DFT results

When Ti$_3$Ni$_4$Bi$_2$Sb$_2$ [I-42m] is calculated with r2SCAN meta-GGA, the u$_{rms}$ of Ti along c at 298 K is 0.071 Å, the rms displacement of Ti perpendicular to c at 298 K is 0.069 Å, the u$_{rms}$ of Ni along c at 298 K is 0.072 Å, the rms displacement of Ni perpendicular to c at 298 K is 0.072 Å, the u$_{rms}$ of Bi along c at 298 K is 0.064 Å and the rms displacement of Bi perpendicular to c at 298 K is 0.078 Å.
We ran r2SCAN meta-GGA on LaSnF7 [P21/c] and found that its RMS atomic displacement (F, a axis, 298 K) is 0.137 Å, its rms displacement u$_{rms}$ of F along [010] at T = 298 K is 0.144 Å and its u$_{rms}$ of F along c at 298 K is 0.137 Å.
When Sr$_3$Mn$_2$FeO$_9$ [P-3m1] is calculated with r2SCAN+U, the u$_{rms}$ of Sr along c at 298 K is 0.076 Å, the rms displacement of Sr perpendicular to c at 298 K is 0.076 Å, the u$_{rms}$ of Mn along c at 298 K is 0.051 Å, the rms displacement of Mn perpendicular to c at 298 K is 0.052 Å, the u$_{rms}$ of Fe along c at 298 K is 0.058 Å and the rms displacement of Fe perpendicular to c at 298 K is 0.058 Å.
We ran r2SCAN meta-GGA on fergusonite lutetium niobate and found that its RMS atomic displacement (O, a axis, 298 K) is 0.082 Å, its rms displacement u$_{rms}$ of O along [010] at T = 298 K is 0.080 Å and its u$_{rms}$ of O along c at 298 K is 0.083 Å.
When scheelite-type NaIO4 [I41/a] is calculated with r2SCAN meta-GGA, the u$_{rms}$ of Na along c at 298 K is 0.158 Å, the rms displacement of Na perpendicular to c at 298 K is 0.143 Å, the u$_{rms}$ of I along c at 298 K is 0.112 Å, the rms displacement of I perpendicular to c at 298 K is 0.099 Å, the u$_{rms}$ of O along c at 298 K is 0.130 Å and the rms displacement of O perpendicular to c at 298 K is 0.123 Å.
We ran r2SCAN+rVV10 on Y$_2$GeTe$_4$ [C2/m] and found that its RMS atomic displacement (Y, a axis, 298 K) is 0.126 Å, its rms displacement u$_{rms}$ of Y along [010] at T = 298 K is 0.105 Å, its u$_{rms}$ of Y along c at 298 K is 0.102 Å, its RMS atomic displacement (Ge, a axis, 298 K) is 0.151 Å, its rms displacement u$_{rms}$ of Ge along [010] at T = 298 K is 0.167 Å and its u$_{rms}$ of Ge along c at 298 K is 0.154 Å.
We ran r2SCAN meta-GGA on Na$_2$Ti$_3$O$_7$ (sodium trititanate) [P2$_1$/m] and found that its RMS atomic displacement (Na, a axis, 298 K) is 0.123 Å, its rms displacement u$_{rms}$ of Na along [010] at T = 298 K is 0.139 Å, its u$_{rms}$ of Na along c at 298 K is 0.211 Å, its RMS atomic displacement (Ti, a axis, 298 K) is 0.074 Å, its rms displacement u$_{rms}$ of Ti along [010] at T = 298 K is 0.065 Å and its u$_{rms}$ of Ti along c at 298 K is 0.073 Å.
We ran r2SCAN meta-GGA on α-boron suboxide and found that its u$_{rms}$ of B along c at 298 K is 0.056 Å, its rms displacement of B perpendicular to c at 298 K is 0.053 Å, its u$_{rms}$ of O along c at 298 K is 0.069 Å and its rms displacement of O perpendicular to c at 298 K is 0.047 Å.
We ran r2SCAN meta-GGA on Mn$_3$GaVSe$_8$ [R3m] and found that its u$_{rms}$ of Se along c at 298 K is 0.110 Å and its rms displacement of Se perpendicular to c at 298 K is 0.113 Å.
We ran r2SCAN meta-GGA on Ba3SrMg2Si4O14 [Cm] and found that its RMS atomic displacement (O, a axis, 298 K) is 0.096 Å, its rms displacement u$_{rms}$ of O along [010] at T = 298 K is 0.097 Å and its u$_{rms}$ of O along c at 298 K is 0.089 Å.
When Hf$_3$ZrO$_8$ [P-1] is calculated with r2SCAN meta-GGA, the RMS atomic displacement (O, a axis, 298 K) is 0.070 Å, the rms displacement u$_{rms}$ of O along [010] at T = 298 K is 0.071 Å and the u$_{rms}$ of O along c at 298 K is 0.073 Å.
When CsYZnTe$_3$ [Cmcm] is calculated with r2SCAN+rVV10, the RMS atomic displacement (Cs, a axis, 298 K) is 0.144 Å, the rms displacement u$_{rms}$ of Cs along [010] at T = 298 K is 0.143 Å, the u$_{rms}$ of Cs along c at 298 K is 0.186 Å, the RMS atomic displacement (Y, a axis, 298 K) is 0.103 Å, the rms displacement u$_{rms}$ of Y along [010] at T = 298 K is 0.134 Å and the u$_{rms}$ of Y along c at 298 K is 0.105 Å.
We ran r2SCAN meta-GGA on MgGe$_2$O$_5$ [P-1] and found that its RMS atomic displacement (Mg, a axis, 298 K) is 0.070 Å, its rms displacement u$_{rms}$ of Mg along [010] at T = 298 K is 0.069 Å, its u$_{rms}$ of Mg along c at 298 K is 0.099 Å, its RMS atomic displacement (Ge, a axis, 298 K) is 0.057 Å, its rms displacement u$_{rms}$ of Ge along [010] at T = 298 K is 0.056 Å and its u$_{rms}$ of Ge along c at 298 K is 0.055 Å.
We ran r2SCAN meta-GGA on liberite (lithium beryllium silicate) and found that its RMS atomic displacement (Si, a axis, 298 K) is 0.059 Å, its rms displacement u$_{rms}$ of Si along [010] at T = 298 K is 0.058 Å, its u$_{rms}$ of Si along c at 298 K is 0.059 Å, its RMS atomic displacement (O, a axis, 298 K) is 0.072 Å, its rms displacement u$_{rms}$ of O along [010] at T = 298 K is 0.072 Å and its u$_{rms}$ of O along c at 298 K is 0.071 Å.
When La$_2$YInO$_6$ [P2$_1$/c] is calculated with r2SCAN meta-GGA, the RMS atomic displacement (La, a axis, 298 K) is 0.077 Å, the rms displacement u$_{rms}$ of La along [010] at T = 298 K is 0.073 Å, the u$_{rms}$ of La along c at 298 K is 0.082 Å, the RMS atomic displacement (Y, a axis, 298 K) is 0.067 Å, the rms displacement u$_{rms}$ of Y along [010] at T = 298 K is 0.065 Å and the u$_{rms}$ of Y along c at 298 K is 0.069 Å.
When Mg$_2$CdTeSe$_2$ [Cmc2$_1$] is calculated with r2SCAN+rVV10, the RMS atomic displacement (Mg, a axis, 298 K) is 0.132 Å, the rms displacement u$_{rms}$ of Mg along [010] at T = 298 K is 0.128 Å, the u$_{rms}$ of Mg along c at 298 K is 0.134 Å, the RMS atomic displacement (Cd, a axis, 298 K) is 0.138 Å, the rms displacement u$_{rms}$ of Cd along [010] at T = 298 K is 0.145 Å and the u$_{rms}$ of Cd along c at 298 K is 0.151 Å.
When InSnMoO$_6$ [P4$_2$nm] is calculated with r2SCAN+U, the u$_{rms}$ of In along c at 298 K is 0.056 Å, the rms displacement of In perpendicular to c at 298 K is 0.066 Å, the u$_{rms}$ of Sn along c at 298 K is 0.053 Å, the rms displacement of Sn perpendicular to c at 298 K is 0.060 Å, the u$_{rms}$ of Mo along c at 298 K is 0.051 Å and the rms displacement of Mo perpendicular to c at 298 K is 0.056 Å.
We ran r2SCAN meta-GGA on α-gadolinium molybdate and found that its RMS atomic displacement (Gd, a axis, 298 K) is 0.078 Å, its rms displacement u$_{rms}$ of Gd along [010] at T = 298 K is 0.076 Å, its u$_{rms}$ of Gd along c at 298 K is 0.080 Å, its RMS atomic displacement (Mo, a axis, 298 K) is 0.076 Å, its rms displacement u$_{rms}$ of Mo along [010] at T = 298 K is 0.088 Å and its u$_{rms}$ of Mo along c at 298 K is 0.095 Å.
When maricite-type AgMnVO$_4$ is calculated with r2SCAN+U, the RMS atomic displacement (V, a axis, 298 K) is 0.075 Å, the rms displacement u$_{rms}$ of V along [010] at T = 298 K is 0.084 Å, the u$_{rms}$ of V along c at 298 K is 0.075 Å, the RMS atomic displacement (O, a axis, 298 K) is 0.108 Å, the rms displacement u$_{rms}$ of O along [010] at T = 298 K is 0.106 Å and the u$_{rms}$ of O along c at 298 K is 0.101 Å.
When RbGaH$_2$ [Pnma] is calculated with r2SCAN meta-GGA, the RMS atomic displacement (Rb, a axis, 298 K) is 0.157 Å, the rms displacement u$_{rms}$ of Rb along [010] at T = 298 K is 0.153 Å, the u$_{rms}$ of Rb along c at 298 K is 0.166 Å, the RMS atomic displacement (Ga, a axis, 298 K) is 0.138 Å, the rms displacement u$_{rms}$ of Ga along [010] at T = 298 K is 0.108 Å and the u$_{rms}$ of Ga along c at 298 K is 0.136 Å.
When BaCo(SO4)2 [P-1] is calculated with r2SCAN+U, the RMS atomic displacement (S, a axis, 298 K) is 0.098 Å, the rms displacement u$_{rms}$ of S along [010] at T = 298 K is 0.095 Å, the u$_{rms}$ of S along c at 298 K is 0.090 Å, the RMS atomic displacement (O, a axis, 298 K) is 0.134 Å, the rms displacement u$_{rms}$ of O along [010] at T = 298 K is 0.133 Å and the u$_{rms}$ of O along c at 298 K is 0.117 Å.
When Ba$_3$CaIr$_2$O$_9$ [P-3m1] is calculated with r2SCAN meta-GGA, the u$_{rms}$ of Ba along c at 298 K is 0.083 Å, the rms displacement of Ba perpendicular to c at 298 K is 0.081 Å, the u$_{rms}$ of Ca along c at 298 K is 0.064 Å, the rms displacement of Ca perpendicular to c at 298 K is 0.065 Å, the u$_{rms}$ of Ir along c at 298 K is 0.051 Å and the rms displacement of Ir perpendicular to c at 298 K is 0.052 Å.
We ran r2SCAN+rVV10 on SrCaZnSbAs [Cmc21] and found that its RMS atomic displacement (Sr, a axis, 298 K) is 0.099 Å, its rms displacement u$_{rms}$ of Sr along [010] at T = 298 K is 0.107 Å, its u$_{rms}$ of Sr along c at 298 K is 0.135 Å, its RMS atomic displacement (Ca, a axis, 298 K) is 0.096 Å, its rms displacement u$_{rms}$ of Ca along [010] at T = 298 K is 0.118 Å and its u$_{rms}$ of Ca along c at 298 K is 0.097 Å.
We ran r2SCAN meta-GGA on Sr$_4$MgSi$_2$N$_6$ [Fddd] and found that its RMS atomic displacement (Sr, a axis, 298 K) is 0.095 Å, its rms displacement u$_{rms}$ of Sr along [010] at T = 298 K is 0.080 Å, its u$_{rms}$ of Sr along c at 298 K is 0.087 Å, its RMS atomic displacement (Mg, a axis, 298 K) is 0.070 Å, its rms displacement u$_{rms}$ of Mg along [010] at T = 298 K is 0.097 Å and its u$_{rms}$ of Mg along c at 298 K is 0.078 Å.
We ran r2SCAN meta-GGA on ZnScAlS$_4$ [Imma] and found that its RMS atomic displacement (Zn, a axis, 298 K) is 0.101 Å, its rms displacement u$_{rms}$ of Zn along [010] at T = 298 K is 0.093 Å, its u$_{rms}$ of Zn along c at 298 K is 0.096 Å, its RMS atomic displacement (Sc, a axis, 298 K) is 0.085 Å, its rms displacement u$_{rms}$ of Sc along [010] at T = 298 K is 0.093 Å and its u$_{rms}$ of Sc along c at 298 K is 0.093 Å.
When Ba2Ce(CO3)3F [P21/m] is calculated with r2SCAN+U, the RMS atomic displacement (Ba, a axis, 298 K) is 0.086 Å, the rms displacement u$_{rms}$ of Ba along [010] at T = 298 K is 0.092 Å, the u$_{rms}$ of Ba along c at 298 K is 0.090 Å, the RMS atomic displacement (Ce, a axis, 298 K) is 0.079 Å, the rms displacement u$_{rms}$ of Ce along [010] at T = 298 K is 0.074 Å and the u$_{rms}$ of Ce along c at 298 K is 0.080 Å.
We ran r2SCAN meta-GGA on Co2P-type MnFeP and found that its RMS atomic displacement (P, a axis, 298 K) is 0.062 Å, its rms displacement u$_{rms}$ of P along [010] at T = 298 K is 0.059 Å and its u$_{rms}$ of P along c at 298 K is 0.062 Å.
We ran r2SCAN meta-GGA on KSrBe2(BO3)2F [P63/m] and found that its u$_{rms}$ of K along c at 298 K is 0.105 Å, its rms displacement of K perpendicular to c at 298 K is 0.112 Å, its u$_{rms}$ of Sr along c at 298 K is 0.084 Å, its rms displacement of Sr perpendicular to c at 298 K is 0.098 Å, its u$_{rms}$ of Be along c at 298 K is 0.096 Å and its rms displacement of Be perpendicular to c at 298 K is 0.076 Å.
When ZnFeAlO$_4$ [Imma] is calculated with r2SCAN+U, the RMS atomic displacement (Zn, a axis, 298 K) is 0.071 Å, the rms displacement u$_{rms}$ of Zn along [010] at T = 298 K is 0.068 Å, the u$_{rms}$ of Zn along c at 298 K is 0.068 Å, the RMS atomic displacement (Fe, a axis, 298 K) is 0.059 Å, the rms displacement u$_{rms}$ of Fe along [010] at T = 298 K is 0.066 Å and the u$_{rms}$ of Fe along c at 298 K is 0.064 Å.
We ran r2SCAN meta-GGA on SrPt(BO$_3$)$_2$ [R-3] and found that its u$_{rms}$ of O along c at 298 K is 0.102 Å and its rms displacement of O perpendicular to c at 298 K is 0.079 Å.
When Bi$_2$Te [P-3m1] is calculated with r2SCAN+rVV10, the u$_{rms}$ of Bi along c at 298 K is 0.134 Å, the rms displacement of Bi perpendicular to c at 298 K is 0.122 Å, the u$_{rms}$ of Te along c at 298 K is 0.117 Å and the rms displacement of Te perpendicular to c at 298 K is 0.118 Å.
When RbDy(SO$_4$)$_2$ (rubidium dysprosium sulfate) [Pnna] is calculated with r2SCAN meta-GGA, the RMS atomic displacement (S, a axis, 298 K) is 0.080 Å, the rms displacement u$_{rms}$ of S along [010] at T = 298 K is 0.096 Å, the u$_{rms}$ of S along c at 298 K is 0.075 Å, the RMS atomic displacement (O, a axis, 298 K) is 0.103 Å, the rms displacement u$_{rms}$ of O along [010] at T = 298 K is 0.113 Å and the u$_{rms}$ of O along c at 298 K is 0.098 Å.